COTe (R3m, No. 160), ε_[11-20] = +2%, uniaxial
functional: vdW-DF-cx
remark: doubtful
m_e*: 1.19 m_0